First-principles data

Crystal & Space group & Method & Result \\
\hline
BaCa$_{2}$Ag & Immm & r2SCAN & Ba 5p PDOS per atom integrated over occupied states 6.0; Ba 5p-band center vs. E$_{F}$ (occupied states) -14.43 eV; Ag 4d PDOS per atom integrated over occupied states 9.9; Ag 4d-band center vs. E$_{F}$ (occupied states) -4.90 eV \\
La$_{2}$Ru$_{2}$I & P6$_{3}$/mmc & r²SCAN+rVV10 & I 5p PDOS per atom integrated over occupied states 5.3; I 5p-band center vs. E$_{F}$ (occupied states) -4.96 eV \\
LaZn$_{9}$In$_{2}$ & R$\bar{3}$m & r2SCAN & La 5d PDOS per atom integrated over occupied states 3.1; La 5d-band center vs. E$_{F}$ (occupied states) -2.80 eV; La 4f PDOS per atom integrated over occupied states 0.2; La 4f-band center vs. E$_{F}$ (occupied states) -1.64 eV; Zn 3d PDOS per atom integrated over occupied states 10; Zn 3d-band center vs. E$_{F}$ (occupied states) -7.97 eV \\
YMg$_{2}$Ga$_{2}$ & I4/mmm & r2SCAN & Y 4d PDOS per atom integrated over occupied states 2.1; Y 4d-band center vs. E$_{F}$ (occupied states) -1.98 eV; Ga 4s PDOS per atom integrated over occupied states 1.3; Ga 4s-band center vs. E$_{F}$ (occupied states) -6.74 eV; Ga 4p PDOS per atom integrated over occupied states 3.1; Ga 4p-band center vs. E$_{F}$ (occupied states) -2.35 eV \\
Cu$_{2}$NiS$_{3}$ & Imm2 & r2SCAN & Cu 3d PDOS per atom integrated over occupied states 9.5; Cu 3d-band center vs. E$_{F}$ (occupied states) -2.63 eV; Ni 3d PDOS per atom integrated over occupied states 8.5; Ni 3d-band center vs. E$_{F}$ (occupied states) -2.59 eV; S 3p PDOS per atom integrated over occupied states 4.8; S 3p-band center vs. E$_{F}$ (occupied states) -3.84 eV \\
ReTcO$_{6}$ & Fm$\bar{3}$m & r2SCAN & Re 5d PDOS per atom integrated over occupied states 4.0; Re 5d-band center vs. E$_{F}$ (occupied states) -6.04 eV; Tc 4d PDOS per atom integrated over occupied states 4.5; Tc 4d-band center vs. E$_{F}$ (occupied states) -5.37 eV; O 2p PDOS per atom integrated over occupied states 4.7; O 2p-band center vs. E$_{F}$ (occupied states) -4.41 eV \\
Ca2Cu6Sb5 & I4/mmm & r2SCAN & Cu 3d PDOS per atom integrated over occupied states 9.8; Cu 3d-band center vs. E$_{F}$ (occupied states) -3.42 eV; Sb 5s PDOS per atom integrated over occupied states 1.7; Sb 5s-band center vs. E$_{F}$ (occupied states) -10.32 eV; Sb 5p PDOS per atom integrated over occupied states 4.2; Sb 5p-band center vs. E$_{F}$ (occupied states) -3.81 eV \\
Rb$_{5}$O$_{2}$Br & Cmcm & r²SCAN+rVV10 & Rb 4p PDOS per atom integrated over occupied states 6.0; Rb 4p-band center vs. VBM (occupied states) -11.31 eV; O 2p PDOS per atom integrated over occupied states 5.4; O 2p-band center vs. VBM (occupied states) -0.34 eV; Br 4p PDOS per atom integrated over occupied states 5.7; Br 4p-band center vs. VBM (occupied states) -3.99 eV \\